Computed values

formula, space group, functional, result
AsBaGeRh2, Fmm2, SOGGA, unit-cell volume 410.0 Å³; number of atoms in the cell 20; volume per atom 20.50 Å³
MgHgSi2P4, I-4, LDA, cell volume V (16 atoms) 326.1 Å³; volume per atom 20.38 Å³